{"formula": "PdIrF₇", "sg": "Imma", "xc": "PBE", "cell volume V [Å³]": 590.4, "number of atoms in the cell": 36}
{"formula": "AuPS4", "sg": "C2/m", "xc": "r2SCAN", "cell volume V (24 atoms) [Å³]": 750.5, "volume per atom [Å³]": 31.27}
{"formula": "Mn₂Cr₃GaS₈", "sg": "R-3m", "xc": "HSE06", "remark": "not the ground state", "cell volume V (hexagonal axes) [Å³]": 791.0, "number of formula units Z": 3}
{"formula": "Ni₇Ag", "sg": "Fm-3m", "xc": "optB88-vdW", "cell volume V (32 atoms) [Å³]": 373.8}
{"formula": "La₂NiSn", "sg": "Pnma", "xc": "r2SCAN", "cell volume V [Å³]": 450.3, "number of formula units Z": 4}
{"formula": "MgTaRu₂", "sg": "Fm-3m", "xc": "r2SCAN", "cell volume V (16 atoms) [Å³]": 240.6, "volume per atom [Å³]": 15.04}
{"formula": "zinc silicon nitride (ZnSiN₂)", "sg": "P3m1", "xc": "PBEsol", "cell volume V [Å³]": 41.84, "number of atoms in the cell": 4}
{"formula": "CsRbHgTe", "sg": "P-43m", "xc": "PBEsol", "cell volume V (Z = 4) [Å³]": 644.6, "volume per atom [Å³]": 40.29}
{"formula": "NbTi₂AlB", "sg": "P4/mmm", "xc": "HSE06", "cell volume V (5 atoms) [Å³]": 77.56}
{"formula": "Sc3Ru4Sn", "sg": "P4/mmm", "xc": "r2SCAN", "cell volume V [Å³]": 130.2, "number of atoms in the cell": 8, "volume per atom [Å³]": 16.28}
{"formula": "Co₃Ni₅B₄", "sg": "Amm2", "xc": "PET-OMat-S (machine-learned potential)", "cell volume V (24 atoms) [Å³]": 208.3}
{"formula": "Ta₈Mo", "sg": "I4/mmm", "xc": "HSE06", "cell volume V [Å³]": 319.8, "number of atoms in the cell": 18, "volume per atom [Å³]": 17.76}
{"formula": "Y₂Sc₆SbAs₇", "sg": "Imm2", "xc": "PBEsol", "cell volume V (32 atoms) [Å³]": 686.8, "volume per atom [Å³]": 21.46}
{"formula": "W3Si2", "sg": "P4/mbm", "xc": "r2SCAN+SOC", "cell volume V [Å³]": 142.7, "number of atoms in the cell": 10, "volume per atom [Å³]": 14.27}
{"formula": "AsSb₃STe₅", "sg": "R3m", "xc": "SCAN+rVV10", "cell volume V (hexagonal axes) [Å³]": 887.8, "number of formula units Z": 3}
{"formula": "SbI₃Cl₈", "sg": "P-1", "xc": "r2SCAN+rVV10", "cell volume V (12 atoms) [Å³]": 372.7, "volume per atom [Å³]": 31.06}